Formula  Symmetry  Method  Conventional cell volume (2 atoms) [Å³]
InN  P-6m2  OFR2  26.21